At the r²SCAN level, CaNi4Sn [F-43m] shows a nearest-neighbour Ni–Ni distance of 2.44 Å, a Ca–Ni nearest-neighbor distance of 2.89 Å and a Ni–Sn nearest-neighbor distance of 2.89 Å.
At the r²SCAN level, Hf2MoCo [P4/mmm] shows a Hf–Co nearest-neighbor distance of 2.80 Å and a Hf–Mo nearest-neighbor distance of 2.80 Å.
According to r²SCAN, EuMgRuH6 [F-43m] has a Ru–H nearest-neighbor distance of 1.70 Å, a Eu–H nearest-neighbor distance of 2.50 Å and a Mg–H nearest-neighbor distance of 2.50 Å.
At the r²SCAN level, witherite (BaCO3) [Pnma] shows a C–O nearest-neighbor distance of 1.29 Å and a Ba–O nearest-neighbor distance of 2.74 Å.
At the r2SCAN+rVV10 level, AuInS2 [Pccm] shows an Au–S nearest-neighbor distance of 2.30 Å and an In–S nearest-neighbor distance of 2.51 Å.
At the r²SCAN level, Nb2VRu9 [P4/mmm] shows a nearest-neighbour Ru–Ru distance of 2.65 Å, a V–Ru nearest-neighbor distance of 2.65 Å and a Nb–Ru nearest-neighbor distance of 2.72 Å.
At the r2SCAN+rVV10 level, NiTeSe4 [C2/m] shows a Ni–Se nearest-neighbor distance of 2.43 Å and a Te–Se nearest-neighbor distance of 2.78 Å.
At the r2SCAN+rVV10 level, Cs2Pu3Se6 [C2/m] shows a Pu–Se nearest-neighbor distance of 2.88 Å and a Cs–Se nearest-neighbor distance of 3.62 Å.
According to r²SCAN, Sr2NiH5 [I4mm] has a Ni–H nearest-neighbor distance of 1.63 Å and a Sr–H nearest-neighbor distance of 2.59 Å.
According to r²SCAN, YbCuBi [P63/mmc] has a Cu–Bi nearest-neighbor distance of 2.63 Å and an Yb–Cu nearest-neighbor distance of 3.30 Å.
At the r2SCAN+rVV10 level, BiIn3Se6 [P21/m] shows an In–Se nearest-neighbor distance of 2.63 Å and a Bi–Se nearest-neighbor distance of 2.75 Å.
At the r²SCAN level, Ca6Al2NF [Fm-3m] shows a Ca–N nearest-neighbor distance of 2.36 Å, a Ca–F nearest-neighbor distance of 2.54 Å and a Ca–Al nearest-neighbor distance of 3.47 Å.
According to r2SCAN+rVV10, C16H28Cl2F6P2Pd [P-1] has a C–H nearest-neighbor distance of 1.09 Å, a C–F nearest-neighbor distance of 1.31 Å, a nearest-neighbour C–C distance of 1.33 Å, a C–P nearest-neighbor distance of 1.81 Å and a Pd–Cl nearest-neighbor distance of 2.31 Å.
According to r²SCAN, YInAl2 [P4/mmm] has an In–Al nearest-neighbor distance of 3.08 Å and an Y–Al nearest-neighbor distance of 3.08 Å.
According to r2SCAN+rVV10, Ca6MnP5 [P63/mcm] has a Mn–P nearest-neighbor distance of 2.23 Å and a Ca–P nearest-neighbor distance of 2.84 Å.
At the r2SCAN+rVV10 level, AuAsO2 [C2] shows an As–O nearest-neighbor distance of 1.68 Å and an Au–O nearest-neighbor distance of 2.05 Å.
According to r²SCAN, Nb2Co2Au [P4/mbm] has a Nb–Co nearest-neighbor distance of 2.50 Å and a Co–Au nearest-neighbor distance of 2.73 Å.
According to r²SCAN, Sr2Ru3B5 [C2] has a nearest-neighbour B–B distance of 1.66 Å, a Ru–B nearest-neighbor distance of 1.95 Å and a Sr–B nearest-neighbor distance of 2.77 Å.
At the r2SCAN+rVV10 level, Nb3ReSe8 [Cm] shows a Re–Se nearest-neighbor distance of 2.51 Å and a Nb–Se nearest-neighbor distance of 2.55 Å.
According to r²SCAN, Ra3Ca2Si2N6 [C2/c] has a Si–N nearest-neighbor distance of 1.74 Å, a Ca–N nearest-neighbor distance of 2.37 Å and a Ra–N nearest-neighbor distance of 2.74 Å.
At the r2SCAN+rVV10 level, C10H14Cl4N4Zn [C2/c] shows a N–H nearest-neighbor distance of 1.02 Å, a C–H nearest-neighbor distance of 1.08 Å, a C–N nearest-neighbor distance of 1.33 Å, a H–Cl nearest-neighbor distance of 2.25 Å and a Zn–Cl nearest-neighbor distance of 2.26 Å.
At the r2SCAN+U level, NiTe6O13 [R-3] shows a Te–O nearest-neighbor distance of 1.86 Å and a Ni–O nearest-neighbor distance of 2.06 Å.
At the r²SCAN level, La8Fe2Co [P-1] shows a La–Fe nearest-neighbor distance of 2.31 Å and a La–Co nearest-neighbor distance of 2.45 Å.
According to r²SCAN, CrAm6Si2S14 [P3] has a Si–S nearest-neighbor distance of 2.09 Å, a Cr–S nearest-neighbor distance of 2.45 Å and an Am–S nearest-neighbor distance of 2.76 Å.